| Formula | Space group | Method | Unit cell volume [Å³] | Number of atoms in the cell | Volume per atom [Å³] |
|---|---|---|---|---|---|
| Sn2GeSi | P-4m2 | PBE+D3 | 114.9 | 4 | 28.72 |